{"formula": "BaSrCrO4", "sg": "P21/m, No. 11", "xc": "r2SCAN+U shifted to the HSE06 gap", "refractive index for 589 nm light polarised parallel to the b-axis": 1.86, "n (λ = 589 nm, E at 9° to a)": 1.93, "refractive index at 589 nm nearly normal to the ab plane": 1.94}
{"formula": "scandium(III) telluride (Sc2Te3)", "sg": "Immm, No. 71", "xc": "r2SCAN+rVV10", "calculated density [g cm⁻³]": 5.24, "E_coh [eV per atom]": 4.59, "experiment": "Sc2Te3 (hexagonal): density 5.29 g/cm³ (298 K); Sc2Te3 (phase not stated): cohesive energy 4.38 eV per atom (heats of formation)"}